Simulation summary

| Formula | Space group | System | Method | Linear specific heat coefficient γ [mJ/(mol K²)] |
|---|---|---|---|---|
| InNiPtMg | F4̄3m, no. 216 | -1% uniaxial strain along [111] | PBEsol+DMFT | 5.892 |
| NbTaS₄ | P3̄m1, no. 164 | - | PBEsol+DMFT | 13.110 |
| CuAg₂Co₂ | - | (001) surface slab, about 11 Å thick (on the ordered crystal's own axes) | PBEsol+DMFT | 115.60 |
| C11b MoGe₂ | - | -0.8% uniaxial strain along [001] | PBEsol+DMFT | 1.023 |
| VSrBaO₄ | Cmcm, no. 63 | - | PBEsol+DMFT | 37.212 |
| Pd₄PtRh | C2/m, no. 12 | - | PBEsol+DMFT | 39.366 |
| V₂TaGe₆ | C222, no. 21 | on the lattice of TaNb2Ge6 | PBEsol+DMFT | 19.737 |
| Ni5In2Pb | I4/mmm | - | PBEsol+DMFT | 20.672 |
| RhFe₃Ti₄ | P4/mmm, no. 123 | - | PBEsol+DMFT | 20.992 |
| Pb₂MnZr₆ | P6̄2m, no. 189 | - | PBEsol+DMFT | 29.232 |
| Co₂ZrLaSi₂ | P3̄m1, no. 164 | - | PBEsol+DMFT | 15.600 |
| AlIrTi | P6̄2m, no. 189 | - | PBEsol+DMFT | 2.385 |
| CoNiAl2 | Fm-3m | - | PBEsol+DMFT | 11.388 |
| In₃RhIrTi₃ | P6̄, no. 174 | - | PBEsol+DMFT | 9.712 |
| Hf2Mo | C2/m | - | PBEsol+DMFT | 10.395 |
| Co₂TaB₄ | Immm, no. 71 | - | PBEsol+DMFT | 5.691 |